Calculated properties

Crystal & Space group & Theory & Result \\
\hline
Li$_{2}$Ga$_{2}$S$_{2}$TeSe & P1 & r2SCAN & unit cell volume 184.7 Å³; number of formula units Z 1 \\
Hg3Te2 & P-3m1 & r2SCAN & unit cell volume 184.5 Å³; number of atoms in the cell 5 \\
L12 Ni$_{3}$In & - & r2SCAN & unit cell volume (4 atoms) 50.60 Å³ \\
NaTl$_{2}$CoF$_{6}$ & P$\bar{1}$ & PBE+U & unit cell volume (Z = 2) 315.2 Å³ \\
Li$_{3}$Co$_{5}$O$_{10}$ & C2/m & r2SCAN+U & unit cell volume (Z = 2) 324.7 Å³ \\
RbAg$_{3}$Au$_{2}$ & Cmmm & r2SCAN & unit cell volume (12 atoms) 265.1 Å³ \\
Ta$_{3}$NbSi$_{4}$C$_{8}$ & I$\bar{4}$m2 & PET-OMAD-S (machine-learned potential) & unit cell volume 389.8 Å³; number of formula units Z 2; volume per atom 12.18 Å³ \\
YCo$_{6}$Sn$_{6}$ & P6/mmm & r2SCAN & unit cell volume 217.9 Å³; number of formula units Z 1; volume per atom 16.76 Å³ \\
Ti$_{2}$MoTl & P4/mmm & r2SCAN & unit cell volume (Z = 1) 70.56 Å³ \\
niobium diarsenide & C2/m & PET-OMat-S+D3(BJ) (machine-learned potential) & unit cell volume 213.3 Å³; number of atoms in the cell 12 \\
CoPtCu$_{5}$ & R3m & EAM (force field) & unit cell volume (hexagonal axes, 21 atoms) 252.8 Å³ \\
LiMgAs & P4/nmm & PBE+D3(BJ) & unit cell volume (Z = 2) 99.65 Å³ \\